When CdZnTe2 (space group P-4m2) is calculated with PET-OMat-S (machine-learned potential), the unit-cell volume is 131.3 Å³ and the number of formula units Z is 1.

When Y2SbTe (space group R3m, No. 160) is calculated with GGA-PBEsol, the conventional cell volume (hexagonal axes, Z = 3) is 345.3 Å³.

We ran r²SCAN on ZnAlBS4 (space group I-4) and found that its unit cell volume (14 atoms) is 262.2 Å³.

We ran r²SCAN on Mn2Fe2BSb2 (space group I4/m, No. 87) and found that its volume of the conventional unit cell is 412.4 Å³ and its number of atoms in the cell is 28.

When CaPd3ZnAl (space group P2/m, No. 10) is calculated with r2SCAN+rVV10, the volume of the conventional unit cell (Z = 1) is 103.8 Å³.

We ran HSE06 on Pt2Ni3Al5 (space group C2/m) and found that its cell volume (20 atoms) is 257.7 Å³.

When Si3GeO8 (space group Immm, No. 71) is calculated with GGA-PBEsol, the volume of the unit cell is 197.9 Å³ and the number of formula units Z is 2.

When Ir2RhAl4 (space group P2/m, No. 10) is calculated with r²SCAN, the volume of the conventional unit cell is 206.4 Å³ and the number of atoms in the cell is 14.

We ran MACE-MPA-0+D3(BJ) (machine-learned potential) on Cd5Zn3Se8 (space group Cm, No. 8) and found that its unit cell volume (32 atoms) is 845.3 Å³.

When Mn2Co3Sn (space group P-3m1, No. 164) is calculated with r²SCAN, the unit cell volume is 76.01 Å³ and the number of formula units Z is 1.

When Pt3CuAl6 (space group P3m1, No. 156) is calculated with PET-OMAD-S (machine-learned potential), the unit cell volume (Z = 1) is 156.0 Å³.

When Ta3C2 (space group P-3m1) is calculated with r2SCAN+SOC, the volume of the conventional unit cell is 63.92 Å³, the number of atoms in the cell is 5 and the volume per atom is 12.78 Å³.